formula  symmetry  theory  remark  result  experiment
orthorhombic Y3BiO7  Cmcm  r²SCAN  -  crystal density 6.42 g cm⁻³; E_hull (compound itself excluded from the hull) 11 meV atom⁻¹; atomisation energy per atom 6.12 eV per atom  -
Mn5As4  Cmc21  r²SCAN  -  crystal density 6.13 g cm⁻³; E_hull (compound itself excluded from the hull) 22 meV atom⁻¹; atomisation energy per atom 3.48 eV per atom; DOS at EF 0.35 per eV per atom  -
CrNi2Ga2  P4/nmm  r²SCAN  -  crystal density 8.44 g cm⁻³; E_hull (compound itself excluded from the hull) 40 meV atom⁻¹; atomisation energy per atom 3.98 eV per atom; DOS at EF 0.37 per eV per atom  -
a-Al–Y–Hf–O (34.5 at.% Al, 3.2 at.% Y, 2 at.% Hf and 60.4 at.% O)  -  r²SCAN+rVV10  a learned potential made the glass  mass per unit volume 3.753 g cm⁻³; tensile modulus 151.746 GPa; average coordination number of the cations 4.804; average bond length 1.880 angstrom; ΔE_form -3.304 eV per atom  -
a-Zn–Ge–In–O (26.5 at.% Zn, 12.8 at.% Ge, 3.4 at.% In and 57.3 at.% O)  -  r²SCAN+rVV10  a learned potential made the glass  volumetric mass density 5.23 g cm⁻³  -
MnCoBP metallic glass (atomic ratio Mn:Co:B:P = 35:31:20:14)  -  r²SCAN  a learned potential made the glass  mass per unit volume 6.686 g cm⁻³; ΔE_form -0.193 eV per atom  -
rhombohedral CaCo2GeO6  R-3  r²SCAN+rVV10  -  crystal density 4.81 g cm⁻³; E_hull (compound itself excluded from the hull) -6 meV atom⁻¹; atomisation energy per atom 5.33 eV per atom  -
a-GeTeSe (atomic ratio Ge:Te:Se = 33:61:6)  -  r²SCAN+rVV10  a learned potential made the glass  volumetric mass density 5.30 g cm⁻³  -
Pd2GaS3  Cm  r²SCAN  -  crystal density 5.443 g cm⁻³; average nearest-neighbor distance 2.275 angstrom; cell parameter a 6.459 angstrom; b 11.34 angstrom; cell length c 6.632 angstrom; cell angle beta (conventional cell) 108.0 °  -
tetragonal ScMn2Pd9  P4/mmm  r²SCAN  -  crystal density 10.17 g cm⁻³; E_hull (compound itself excluded from the hull) 5 meV atom⁻¹; atomisation energy per atom 4.48 eV per atom; DOS at EF 0.71 per eV per atom  -
triclinic Ba2Ag2VF12  P-1  r²SCAN+U  -  crystal density 5.05 g cm⁻³; E_hull (compound itself excluded from the hull) 23 meV atom⁻¹  -
amorphous Al59Si34La7 oxide  -  a learned potential  -  density (d) 2.946 g cm⁻³; atomic density (N) 76.507 atoms/nm³; average coordination number of the cations 4.430  -
tetragonal MgAl2S4  P-42m  r²SCAN  -  crystal density 2.244 g cm⁻³; average nearest-neighbor distance 2.296 angstrom; cell parameter a 5.178 angstrom; cell length c 5.700 angstrom; average distance from Al to its 4 nearest neighbors 2.271 angstrom  -
cubic Hg3Te2Cl2  I2_13  r²SCAN+rVV10  -  crystal density 7.63 g cm⁻³; E_hull (compound itself excluded from the hull) -58 meV atom⁻¹; atomisation energy per atom 1.96 eV per atom  density 7.12 g/cm³ (powder)
a-Ga–Si–O (27.7 at.% Ga, 10.2 at.% Si and 62 at.% O)  -  r²SCAN+rVV10  a learned potential made the glass  mass per unit volume 4.244 g cm⁻³; tensile modulus 92.011 GPa; average coordination number of the cations 4.422; average bond length 1.830 angstrom; ΔE_form -2.258 eV per atom  -
a-Hf–Al–Sc–Mg–O (19.9 at.% Hf, 7.7 at.% Al, 5.5 at.% Sc, 3.7 at.% Mg and 63.2 at.% O)  -  r²SCAN+rVV10  a learned potential made the glass  mass per unit volume 7.175 g cm⁻³; tensile modulus 147.115 GPa; average coordination number of the cations 5.788; average bond length 2.055 angstrom; ΔE_form -3.571 eV per atom  -
ScHf3Pt4Ge4  P-43m  r²SCAN  -  crystal density 11.82 g cm⁻³; E_hull (compound itself excluded from the hull) 31 meV atom⁻¹; atomisation energy per atom 6.17 eV per atom; DOS at EF 0.40 per eV per atom  -
orthorhombic LiMo2O4  Imma  r²SCAN+U  -  crystal density 5.24 g cm⁻³; E_hull (compound itself excluded from the hull) 33 meV atom⁻¹  -
rhombohedral SrMgAsCl  R3m  r²SCAN  -  crystal density 3.277 g cm⁻³; average nearest-neighbor distance 2.785 angstrom; cell parameter a 4.312 angstrom; cell length c 20.99 angstrom; mean Mg-site bond distance (CN = 6) 3.135 angstrom  -
YInF6  R-3  r²SCAN  -  crystal density 3.801 g cm⁻³; average nearest-neighbor distance 2.091 angstrom; cell parameter a 5.689 angstrom; cell length c 14.85 angstrom; mean Y-site bond distance (CN = 6) 2.174 angstrom  -
tetragonal Ba2Mg4Sn3Ge  P-4m2  r²SCAN  -  crystal density 4.70 g cm⁻³  -
a-Si–Mg–O (24.5 at.% Si, 13.2 at.% Mg and 62.3 at.% O)  -  r²SCAN+rVV10  a learned potential made the glass  volumetric mass density 2.58 g cm⁻³  -
ZnSn2O5  Cmcm  r²SCAN  -  crystal density 6.08 g cm⁻³; E_hull (compound itself excluded from the hull) 85 meV atom⁻¹; atomisation energy per atom 4.50 eV per atom  -
monoclinic MgSi2O5  C2/c  r²SCAN  -  crystal density 2.98 g cm⁻³; atomisation energy per atom 6.11 eV per atom  -
a-Ta–Ti–La–Nb–O (15.5 at.% Ta, 7.4 at.% Ti, 4.6 at.% La, 3.4 at.% Nb and 69 at.% O)  -  r²SCAN+rVV10  a learned potential made the glass  mass per unit volume 6.374 g cm⁻³; tensile modulus 90.7 GPa; average coordination number of the cations 5.88; average bond length 2.052 angstrom; ΔE_form -3.18 eV per atom  -
Ga2TeSe4  I4/m  HSE06  -  crystal density 5.098 g cm⁻³; average nearest-neighbor distance 2.485 angstrom; cell parameter a 7.675 angstrom; cell length c 6.447 angstrom; average distance from Ga to its 4 nearest neighbors 2.431 angstrom  -
MnFeAs  P-62m  r²SCAN  -  crystal density 7.26 g cm⁻³; E_hull (compound itself excluded from the hull) 91 meV atom⁻¹; atomisation energy per atom 3.79 eV per atom; DOS at EF 0.40 per eV per atom  -
hexagonal TiNb3B8  P6/mmm  r²SCAN  -  crystal density 6.32 g cm⁻³; E_hull (compound itself excluded from the hull) 2 meV atom⁻¹; atomisation energy per atom 6.98 eV per atom; DOS at EF 0.27 per eV per atom  -
monoclinic Bi(IO3)3  P2_1/c  r²SCAN  -  crystal density 5.97 g cm⁻³; E_hull (compound itself excluded from the hull) -14 meV atom⁻¹; atomisation energy per atom 2.95 eV per atom  -
YZrIrO6  P21/c  r²SCAN  -  crystal density 6.98 g cm⁻³; atomisation energy per atom 6.38 eV per atom  -
a-Hf–Al–O–N (25.9 at.% Hf, 14.6 at.% Al, 31.6 at.% O and 28 at.% N)  -  r²SCAN+rVV10  a learned potential made the glass  volumetric mass density 8.07 g cm⁻³  -
tetragonal TiZrGe2As2  P4mm  PBEsol  -  crystal density 6.950 g cm⁻³; average nearest-neighbor distance 2.647 angstrom; cell parameter a 3.588 angstrom; cell length c 8.058 angstrom; mean Ti-site bond distance (CN = 9) 2.714 angstrom  -